DFT results

orthorhombic Sc$_{2}$Cu$_{4}$Be$_{3}$ in Fmmm, orthorhombic was studied in r2SCAN, where its DOS(E$_{F}$) equals 0.51 per eV per atom.

Within r2SCAN+U, rhombohedral Ba$_{4}$NiFe$_{3}$O$_{12}$ in R$\bar{3}$m, rhombohedral is found to have a DOS(E$_{F}$) of 0.13 per eV per atom.

ScRhIrSi2 in I-4m2, no. 119 was studied in r2SCAN, where its DOS(E$_{F}$) equals 0.40 per eV per atom.

orthorhombic Sc$_{3}$Zn$_{2}$Al in Cmmm, orthorhombic was studied in r2SCAN, where its DOS(E$_{F}$) equals 0.79 per eV per atom.

Within r2SCAN, orthorhombic ScRh$_{2}$Ir in Cmmm, orthorhombic is found to have a DOS(E$_{F}$) of 0.73 per eV per atom.

Within r2SCAN, cubic YCoGa$_{3}$ in Pm$\bar{3}$m, cubic is found to have a DOS(E$_{F}$) of 0.34 per eV per atom.

Within r2SCAN, orthorhombic V$_{6}$GaSi in Amm2, orthorhombic is found to have a DOS(E$_{F}$) of 0.49 per eV per atom.

Within r2SCAN, tetragonal Ca$_{2}$RuRh$_{3}$Si$_{4}$ in P$\bar{4}$m2, tetragonal is found to have a DOS(E$_{F}$) of 0.33 per eV per atom.

Within r2SCAN, rhombohedral V$_{7}$W in R$\bar{3}$m, rhombohedral is found to have a DOS(E$_{F}$) of 1.18 per eV per atom.

Within r2SCAN, orthorhombic Y$_{2}$GeSi in Pmc2$_{1}$, orthorhombic is found to have a DOS(E$_{F}$) of 0.43 per eV per atom.

Within r2SCAN, cubic TaNbMo$_{2}$ in Fm$\bar{3}$m, cubic is found to have a DOS(E$_{F}$) of 0.54 per eV per atom.

Within r2SCAN, BaAl2 in Imma is found to have a DOS(E$_{F}$) of 0.11 per eV per atom.

LaBi in Fm-3m was studied in r2SCAN+rVV10, where its DOS(E$_{F}$) equals 0.078 per eV per atom.

Co3Ni2Ir3 in C2/m was studied in r2SCAN, where its DOS(E$_{F}$) equals 1.13 per eV per atom.

Within r2SCAN, Cr2MnIrN in Pmm2 is found to have a DOS(E$_{F}$) of 0.77 per eV per atom.

Within r2SCAN, tetragonal Ti$_{4}$CBi$_{2}$ in I4/mmm, tetragonal is found to have a DOS(E$_{F}$) of 0.48 per eV per atom.

Within r2SCAN, orthorhombic GdAu in Cmcm, orthorhombic is found to have a DOS(E$_{F}$) of 0.62 per eV per atom.

Within r2SCAN, rhombohedral YRh$_{4}$Al$_{3}$ in R$\bar{3}$m, rhombohedral is found to have a DOS(E$_{F}$) of 0.24 per eV per atom.

cubic Sc$_{12}$Fe$_{6}$Ga in Im$\bar{3}$, cubic was studied in r2SCAN, where its DOS(E$_{F}$) equals 0.88 per eV per atom.

orthorhombic Fe$_{3}$Co$_{2}$Ni$_{3}$ in Immm, orthorhombic was studied in r2SCAN, where its DOS(E$_{F}$) equals 0.61 per eV per atom.

tetragonal Ba$_{2}$AgAu$_{3}$As$_{4}$ in P$\bar{4}$m2, tetragonal was studied in r2SCAN, where its DOS(E$_{F}$) equals 0.41 per eV per atom.

Within r2SCAN, monoclinic La$_{2}$RhAgGa in P2$_{1}$/m, monoclinic is found to have a DOS(E$_{F}$) of 0.76 per eV per atom.

Within r2SCAN+rVV10, hexagonal SrZn$_{3}$As$_{3}$ in P6$_{3}$/m, hexagonal is found to have a DOS(E$_{F}$) of 0.37 per eV per atom.

BaIn6 in Cmcm was studied in r2SCAN, where its DOS(E$_{F}$) equals 0.23 per eV per atom.